Calculated properties

ErCsSe2 (R-3m) by MACE-MPA-0 (machine-learned potential) → modulus of rigidity (Hill average) 22.74 GPa, aggregate Young's modulus Y (VRH) 55.95 GPa, c$_{11}$ 67.73 GPa, c$_{12}$ 17.87 GPa, c$_{13}$ 18.05 GPa, c$_{33}$ 67.45 GPa
FeV$_2$ (I4/mmm), on the lattice of V2Ru by PET-OMat-S (machine-learned potential) → modulus of rigidity (Hill average) 61.08 GPa, aggregate Young's modulus Y (VRH) 164.2 GPa, c$_{11}$ 258.4 GPa, c$_{12}$ 155.7 GPa, c$_{13}$ 120.3 GPa, c$_{33}$ 270.8 GPa
Ni$_2$Sr$_2$SiGe$_5$ (Amm2) by MACE-MPA-0 (machine-learned potential) → modulus of rigidity (Hill average) 38.67 GPa, aggregate Young's modulus Y (VRH) 98.99 GPa, Poisson's ratio (Hill) 0.280, polycrystalline P-wave velocity 4.634 km s⁻¹, transverse elastic wave velocity in the polycrystal 2.562 km s⁻¹, Debye characteristic temperature from elastic data 316.9 K
AgNi (R$\bar{3}$m) by EAM (force field) → modulus of rigidity (Hill average) 37.80 GPa, aggregate Young's modulus Y (VRH) 102.3 GPa, c$_{11}$ 172.6 GPa, c$_{12}$ 87.38 GPa, c$_{13}$ 81.35 GPa, c$_{33}$ 205.7 GPa
CsRhS2 (R3m) by PBEsol → modulus of rigidity (Hill average) 37.20 GPa, aggregate Young's modulus Y (VRH) 95.11 GPa, c$_{11}$ 138.2 GPa, c$_{12}$ 52.07 GPa, c$_{13}$ 40.29 GPa
Sn$_2$GaLa$_6$ (P$\bar{6}$2m) by PET-OMAD-S (machine-learned potential) → modulus of rigidity (Hill average) 8.67 GPa, aggregate Young's modulus Y (VRH) 24.52 GPa, c$_{11}$ 52.79 GPa, c$_{12}$ 44.99 GPa, c$_{13}$ 41.16 GPa, c$_{33}$ 74.53 GPa
SnCa$_2$Se$_2$S$_2$ (Pbam) by PBEsol → modulus of rigidity (Hill average) 28.81 GPa, aggregate Young's modulus Y (VRH) 73.14 GPa, highest Γ-point phonon frequency of the simulation cell 291.1 cm⁻¹, energy of mixing ΔE$_{mix}$ (reference states: Ca$_2$SnS$_4$ and Ca$_2$SnSe$_4$, both in space group Pbam) -22.77 meV/atom, Poisson's ratio (Hill) 0.269, polycrystalline P-wave velocity 4.665 km s⁻¹
SnCdAg$_2$S$_4$ (Ama2) by SevenNet-l3i5 (machine-learned potential) → modulus of rigidity (Hill average) 13.20 GPa, aggregate Young's modulus Y (VRH) 36.39 GPa, Poisson's ratio (Hill) 0.378, polycrystalline P-wave velocity 3.789 km s⁻¹, transverse elastic wave velocity in the polycrystal 1.676 km s⁻¹, Debye characteristic temperature from elastic data 191.6 K
Zr2Pd2InP (I-42d) by r2SCAN → modulus of rigidity (Hill average) 52.20 GPa, aggregate Young's modulus Y (VRH) 138.5 GPa, c$_{11}$ 188.5 GPa, c$_{12}$ 101.0 GPa, c$_{13}$ 108.9 GPa
Mg2AgGaSeS3 (Cm) by SevenNet-l3i5 (machine-learned potential) → modulus of rigidity (Hill average) 17.67 GPa, aggregate Young's modulus Y (VRH) 47.71 GPa, highest Γ-point phonon frequency of the simulation cell 334.2 cm⁻¹, energy of mixing ΔE$_{mix}$ (reference states: Mg$_2$AgGaS$_4$ and Mg$_2$AgGaSe$_4$, both in space group I$\bar{4}$2m) 3.198 meV/atom, Poisson's ratio (Hill) 0.350, polycrystalline P-wave velocity 4.642 km s⁻¹
CdNi$_5$P (P4/mmm) by SevenNet-l3i5 (machine-learned potential) → modulus of rigidity (Hill average) 50.53 GPa, aggregate Young's modulus Y (VRH) 137.4 GPa, c$_{11}$ 217.2 GPa, c$_{12}$ 143.2 GPa, c$_{13}$ 128.3 GPa, c$_{33}$ 232.7 GPa
Pb2Sn2TeSSe2 (Pm) by PET-OMAD-S (machine-learned potential) → modulus of rigidity (Hill average) 18.00 GPa, aggregate Young's modulus Y (VRH) 46.65 GPa, highest Γ-point phonon frequency of the simulation cell 170.1 cm⁻¹, energy of mixing ΔE$_{mix}$ (reference states: PbSnSSe and PbSnTeSe, both in space group P21/m) 19.06 meV/atom, Poisson's ratio (Hill) 0.296, polycrystalline P-wave velocity 2.957 km s⁻¹